Simulation summary

Compound, Space group, Functional, Remark, Result
ordered Mg0.5Zn0.5S0.75Te0.25, Amm2, PBE0+SOC, -, unit cell volume 376.9 Å³; number of atoms in the cell 16; volume per atom 23.55 Å³
AlAgRbF6, C2, LDA, -, volume of the conventional unit cell 288.4 Å³; number of atoms in the cell 18
Ni2Cu2O5, C2/m, r2SCAN+U, -, volume of the conventional unit cell (36 atoms) 352.1 Å³
Sc2Pb, P63/mmc, PBEsol, -, cell volume (6 atoms) 136.1 Å³
B2 CdAu, -, BLYP, -, volume of the conventional unit cell (2 atoms) 42.63 Å³
MgCsTeF, P-42m, r2SCAN+rVV10, -, volume of the conventional unit cell (Z = 4) 524.5 Å³; volume per atom 32.78 Å³
Si2CGe, Cm, SevenNet-l3i5 (machine-learned potential), doubtful: it relaxed to a cell whose proportions differ from the given one's by over 8%, cell volume 246.5 Å³; number of atoms in the cell 16; volume per atom 15.41 Å³
Ti2Ru3RhAl2, P4/mmm, r2SCAN, -, cell volume V 111.6 Å³; number of formula units Z 1
HfGaSe3, R3m, r2SCAN+rVV10, -, "unit cell volume (hexagonal axes, Z = 6) 747.3 Å³; volume per atom 24.91 Å³"
CdSn2Se3, P-3m1, PET-OMAD-S (machine-learned potential), -, volume of the conventional unit cell 149.8 Å³; number of formula units Z 1
stannite-type CCoTS, -, vdW-DF-cx, -, unit cell volume (Z = 2) 302.4 Å³
Ba2CoGe2O7, C2/c, r2SCAN+U, -, unit cell volume (Z = 4) 766.6 Å³